Ca4BiAsO (space group I4/mmm), random alloy / HSE06 / calculated band gap with spin-orbit coupling: 1.27 eV / calculated least direct gap: 1.90 eV / calculated gap bowing: 0.14 eV / bowing with spin-orbit coupling: 0.43 eV